Task: estimate the r2SCAN result for monoclinic Ti<sub>4</sub>NbN [C2/c].
Answer: ε<sub>2</sub> at 0.5 eV excluding the intraband (Drude) term 87, ε<sub>2</sub> at 0.75 eV excluding the intraband (Drude) term 67, ε<sub>2</sub> at 1 eV excluding the intraband (Drude) term 43, ε<sub>2</sub> at 1.25 eV excluding the intraband (Drude) term 33, ε<sub>2</sub> at 1.5 eV excluding the intraband (Drude) term 26 and ε<sub>2</sub> at 2 eV excluding the intraband (Drude) term 21

Task: estimate the r2SCAN result for monoclinic CoPtGe [P2<sub>1</sub>/m].
Answer: density 13.1 g/cc

Task: estimate the r2SCAN result for trigonal InGa<sub>5</sub>P<sub>5</sub>Sb [P3m1] ((0001) plane strained biaxially by -1.2%).
Answer: volume per atom 22.0 Å³ per atom

Task: estimate the r2SCAN+rVV10 result for I4/mmm HfH2(101) on R32 Ni3S2(10-11).
Answer: ideal work of separation 2.06 J/m^2, shortest interatomic distance across the interface 1.67 Å and contact potential difference (CPD) -0.95 eV

Task: estimate the r2SCAN result for LaYAlSi [Amm2].
Answer: N_5d(E<sub>F</sub>) of La in states/(eV·La atom) 0.72, N_4f(E<sub>F</sub>) of La in states/(eV·La atom) 0.057, N_4d(E<sub>F</sub>) of Y in states/(eV·Y atom) 0.76, N_3p(E<sub>F</sub>) of Al in states/(eV·Al atom) 0.24 and N_3p(E<sub>F</sub>) of Si in states/(eV·Si atom) 0.11

Q: What does r2SCAN+U give for CrHfSnO6 [P-31c]?
A: The magnitude of the Cr spin magnetic moment with spin-orbit coupling is 1.75 Bohr magnetons and the net spin moment with SOC is 2.00 μB per formula unit.

Q: What does PBE+D3 give for braunite Mn<sub>7</sub>SiO<sub>12</sub> (remark: D3 may have made this false)?
A: The theoretical band gap is 0.20 eV.

Q: What does r2SCAN+rVV10 give for a tetragonal In<sub>4</sub>Al<sub>5</sub>Sb<sub>9</sub>(332) slab [I-4m2]?
A: The E<sub>vac</sub> − E<sub>VBM</sub> is 4.93 eV.

Task: estimate the r2SCAN result for Zr2Mo [C2/m].
Answer: density 7.53 g/cc

Q: What does r2SCAN+rVV10 give for a vertical platinum ditelluride/palladium disulfide heterostructure of monolayers?
A: The interfacial binding energy (E<sub>b</sub>) is 15.9 meV/Å², the interface spacing is 3.37 Å and the interfacial dipole is 0.00247 eV.

Q: What does r2SCAN+rVV10 give for triclinic LuSe<sub>2</sub>Br<sub>2</sub> [P-1]?
A: The hull distance is 75 meV/atom, the cohesion energy is 3.97 eV atom⁻¹ and the density is 5.27 g/cc.

Q: What does r2SCAN give for a cubic MgWOsZn(100) slab [F-43m]?
A: The E<sub>surf</sub> is 2.03 J/m^2.

Q: What does r2SCAN give for AlB2-type MnB<sub>2</sub> [P6/mmm]?
A: The crystal cohesive energy is 5.54 eV atom⁻¹.

Task: estimate the r2SCAN result for monoclinic Y<sub>2</sub>IrSn<sub>2</sub> [C2/m].
Answer: ρλ along the worst axis 40.0 ×10⁻¹⁶ Ω m²

Q: What does HSE06 give for rhombohedral Ni<sub>2</sub>ScTaO<sub>6</sub> [R3]?
A: The theoretical band gap is 4.69 eV.

Q: What does r2SCAN+rVV10 with HSE06 band edges give for Sn substituting for Bi (SnBi) in monoclinic BiInTeS<sub>2</sub> [P2<sub>1</sub>/m] (remark: further charges may be stable)?
A: The zero-phonon line for electron capture in charge state 0 is 0.93 eV, the structural relaxation energy after a defect of charge 0 captures an electron is 0.31 eV, the average phonon energy for electron capture in charge state 0 is 21 meV, the lower limit on the Huang–Rhys factor for electron capture by a center of charge 0 is 14.6, the classical electron capture barrier for charge state 0 is 0.32 eV and the emission peak energy for radiative electron capture in charge state 0 is 0.62 eV.

Q: What does PBEsol give for Ag substituting for Mg (AgMg) in cubic MgTiFe<sub>4</sub> [F-43m] (1 out of 4) (remark: doubtful)?
A: The substitution energy is 0.59 eV.

Q: What does HSE06 give for Ga4Al2O9 [C2/m]?
A: The theoretical smallest valence-to-conduction band separation at the same k-point is 4.73 eV and the theoretical E<sub>g</sub>^SOC is 4.73 eV.

Task: estimate the Ziman's formula (on r2SCAN's electron-phonon coupling, with PBEsol's spin-orbit correction) result for orthorhombic TiW<sub>2</sub>Tc [Pmma] (spin-orbit: if heavy).
Answer: d ln ρ<sub>e</sub>-ph/dT at T = 300 K (r2SCAN, SOC-corrected where applicable) 0.380 % per K

Task: estimate the r2SCAN result for orthorhombic K<sub>2</sub>PtS<sub>2</sub> [Immm].
Answer: hull distance 0.0 meV/atom, cohesion energy 3.78 eV atom⁻¹, density 4.64 g/cc and ΔH<sub>f</sub> (incl. SOC) -1.111 eV atom⁻¹

Task: estimate the r2SCAN result for Sc5NiAl4 [P4/mmm].
Answer: real part of the dielectric constant at a wavelength of 633 nm -0.10 and imaginary permittivity ε″ at 633 nm 25

Task: estimate the r2SCAN with HSE06 band edges result for Cl substituting for O (ClO) in monoclinic Mg<sub>2</sub>Pt<sub>3</sub>O<sub>8</sub> [C2/m] (4i site at (0.4, 0, 0.63)) (remark: further charges may be stable).
Answer: zero-phonon line energy E<sub>ZPL</sub> for capture of a hole by the defect with charge 0 1.98 eV, relaxation energy E<sub>rel</sub> (hole capture, initial charge 0) 0.42 eV, mean phonon energy E<sub>ph</sub> for capture of a hole by the 0 charge state 59 meV, lower-bound Huang-Rhys factor for capture of a hole by the defect with charge 0 7.1, classical nonradiative hole-trapping barrier (defect charge 0 before capture) 1.47 eV and luminescence band maximum for radiative capture of a hole by the defect with charge 0 1.57 eV

Task: estimate the PBEsol result for orthorhombic Pd<sub>4</sub>ZnAg<sub>2</sub> [Immm].
Answer: E<sub>form</sub> -0.18 eV atom⁻¹

Q: What does r2SCAN+rVV10 give for a S interstitial (S<sub>i</sub>) in hexagonal CdTe?
A: The E<sub>bind</sub> (single S interstitial) is -0.89 eV, the excess volume of the cell with one added S atom over the pristine cell is 14.0 Å3 and the difference in total cell magnetic moment (with minus without one interstitial S atom) is 0.00 Bohr magnetons.